{"compound": "trigonal Si3C", "space_group": "P31m", "method": "PET-OMAD-S (machine-learned potential)", "orientation-averaged linear thermal expansion coefficient α_L(300 K) [ppm/K]": 2.216, "heat-capacity-weighted average of the mode Grüneisen parameters at 300 K": 0.445, "C_p at 300 K [J/(mol K)]": 70.24, "third-law entropy at 298.15 K [J/(mol K)]": 59.64}
{"compound": "amorphous W0.67B0.33", "method": "r2SCAN meta-GGA", "remark": "a learned potential made the glass", "phonon entropy at 300 K [k_B per atom]": 3.28, "ZPVE [meV atom⁻¹]": 51.9}
{"compound": "Na5AgGe2S7", "space_group": "C2/c", "method": "r2SCAN meta-GGA", "vibrational entropy S_vib at T = 50 K [J/(mol K)]": 69, "vibrational entropy S_vib at T = 100 K [J/(mol K)]": 189, "vibrational entropy S_vib at T = 200 K [J/(mol K)]": 381, "vibrational entropy S_vib at T = 298 K [J/(mol K)]": 513, "vibrational entropy S_vib at T = 600 K [J/(mol K)]": 764, "vibrational entropy S_vib at T = 1000 K [J/(mol K)]": 951}
{"compound": "orthorhombic Ba2Hf2Ge3O12", "space_group": "P2_12_12_1", "method": "r2SCAN, harmonic, at constant volume", "harmonic vibrational heat capacity at 298 K calculated with r2SCAN [J/(mol K)]": 363}